{"compound": "monoclinic ZrCu2Sr2Se5", "space_group": "C2/m, No. 12", "system": "+3% strain applied along the [010] axis", "method": "DFT (r2SCAN)", "calculated band gap Eg [eV]": 0.26}
{"compound": "monoclinic TeAsI", "space_group": "P21/m, No. 11", "system": "+2.4% (100) biaxial strain, out-of-plane dimension fixed", "method": "PBEsol+D3(BJ)", "calculated band gap Eg [eV]": 0.89}
{"compound": "monoclinic RbHB2P2O9", "space_group": "P21/c, No. 14", "method": "hybrid DFT (HSE06)", "calculated band gap Eg [eV]": 7.78}
{"compound": "triclinic C18H14F4I2N2S2", "space_group": "P-1, No. 2", "method": "hybrid DFT (HSE06)", "calculated band gap Eg [eV]": 4.42}
{"compound": "rhombohedral In3Se", "space_group": "R-3m, No. 166", "system": "(10-10) surface, 3.4 Å thin film", "method": "hybrid DFT (HSE06)", "calculated band gap Eg [eV]": 0.00}
{"compound": "orthorhombic GaPdLa2", "space_group": "Amm2, No. 38", "method": "OFR2", "remark": "doubtful: it relaxed to a cell whose proportions differ from the given one's by over 8%", "calculated band gap Eg [eV]": 0.00}
{"compound": "RhAu3Zn4", "space_group": "P4/mmm", "method": "DFT (r2SCAN)", "calculated band gap Eg [eV]": 0.00}
{"compound": "trigonal SrTlNaCl6", "space_group": "P-31c, No. 163", "method": "hybrid DFT (HSE06)", "calculated band gap Eg [eV]": 3.58}
{"compound": "tetragonal Sn2AgRhLi4", "space_group": "P-4m2, No. 115", "method": "hybrid DFT (HSE06)", "calculated band gap Eg [eV]": 0.00}
{"compound": "hexagonal GaMgLa", "space_group": "P-62m, No. 189", "method": "DFT (r2SCAN)", "calculated band gap Eg [eV]": 0.00}
{"compound": "orthorhombic MgCN2", "space_group": "Pnma, No. 62", "method": "hybrid DFT (HSE06)", "calculated band gap Eg [eV]": 5.72}
{"compound": "hexagonal Li8SiO6", "space_group": "P63cm, No. 185", "method": "hybrid DFT (HSE06)", "calculated band gap Eg [eV]": 6.46}
{"compound": "tetragonal BiZrY", "space_group": "P4/nmm, No. 129", "method": "DFT (r2SCAN)", "calculated band gap Eg [eV]": 0.00}
{"compound": "monoclinic CdPd5", "space_group": "P2/m, No. 10", "method": "HSEsol", "calculated band gap Eg [eV]": 0.00}
{"compound": "orthorhombic RhAgLi2F8", "space_group": "Cmmm, No. 65", "method": "DFT (r2SCAN)", "calculated band gap Eg [eV]": 0.30}
{"compound": "orthorhombic FeEu3O6", "space_group": "Cmc21, No. 36", "method": "hybrid DFT (HSE06)", "calculated band gap Eg [eV]": 3.19}
{"compound": "triclinic Sr3NaSiS3", "space_group": "P-1, No. 2", "method": "hybrid DFT (HSE06)", "calculated band gap Eg [eV]": 2.26}
{"compound": "Y3Cu4Ga4", "space_group": "Immm", "method": "DFT (r2SCAN)", "calculated band gap Eg [eV]": 0.00}
{"compound": "MgCu2-type Mo2Hf", "experiment": "Mo2Hf (hP24 (Ni2Mn type), P63/mmc): band gap 0 eV (a metal, no gap)", "method": "DFT (r2SCAN)", "calculated band gap Eg [eV]": 0.00}
{"compound": "rhombohedral Ga2Ac2S", "space_group": "R-3m, No. 166", "method": "r2SCAN+rVV10", "calculated band gap Eg [eV]": 0.00}
{"compound": "monoclinic ThCe2Ca3As6", "space_group": "C2/m, No. 12", "method": "hybrid DFT (HSE06)", "calculated band gap Eg [eV]": 0.94}
{"compound": "CaLaScCu6", "space_group": "P6/mmm", "system": "on the lattice of CaLaGdCu6", "method": "DFT (r2SCAN)", "calculated band gap Eg [eV]": 0.00}
{"compound": "tetragonal AuPtY2", "space_group": "P4/mmm, No. 123", "system": "cell parameters taken from Ca2PtAu", "method": "DFT-PBEsol", "calculated band gap Eg [eV]": 0.00}
{"compound": "tetragonal WMo5Si2", "space_group": "P-4m2, No. 115", "method": "hybrid DFT (HSE06)", "calculated band gap Eg [eV]": 0.00}